Computed values

Calculations on ZrDySb (#139) with r²SCAN+rVV10 (remark: 4f levels left out) yield a calculated band-gap energy of 0.00 eV.

With DFT (r2SCAN), we obtain for La2WN3 (Immm) an average QTAIM charge of La of 1.78 e, an average QTAIM charge of W of 1.47 e and an average QTAIM charge of N of -1.68 e.

With DFT (r2SCAN), we obtain for Rh₂SrGe₂ (#139) an average on-site IFC (Sr) of 77 N/m, an average on-site IFC (Rh) of 190 N/m and an average on-site IFC (Ge) of 164 N/m.

With r²SCAN + spin-orbit coupling, we obtain for electrons in BaAuSb (P63/mmc) (remark: The undoped crystal's own electrons and holes change the coefficient by 10 μV/K or more up to 10¹⁹ per cm³ at 300 K, up to 10²⁰ at 600 K and up to 10²⁰ at 900 K, and the second set's often at heavier doping and lower temperature too. Those values, of which some even have their sign reversed, hang on the overlap, and on giving electrons and holes the same relaxation time. r2SCAN can close a real gap) a thermopower at room temperature for a doping level of 1e+18 cm⁻³ of 16 μV K⁻¹, a thermopower at room temperature for a doping level of 1e+20 cm⁻³ of -46 μV K⁻¹ and a thermopower at room temperature for a doping level of 1e+21 cm⁻³ of -29 μV K⁻¹.